r2SCAN run on Zr2RuRh [#123] finished: real part of the dielectric function at 633 nm = 1.1, imaginary relative permittivity (2nk) at 633 nm = 16
HSE06 + spin-orbit coupling run on Ba6Te2Se3S [#12], positive charge carriers (holes) finished: Seebeck coefficient at 600 K and a carrier concentration of 1e+18 cm⁻³ = 572 uV/K, Seebeck coefficient at 600 K and a carrier concentration of 1e+19 cm⁻³ = 377 uV/K, Seebeck coefficient at 600 K and a carrier concentration of 1e+20 cm⁻³ = 199 uV/K, Seebeck coefficient at 600 K and a carrier concentration of 1e+21 cm⁻³ = 76 uV/K